crystal	space group	functional	unit cell volume [Å³]	number of atoms in the cell	volume per atom [Å³]
orthorhombic W₂TaHfC₄	No. 65	r2SCAN meta-GGA	175.8	16	10.99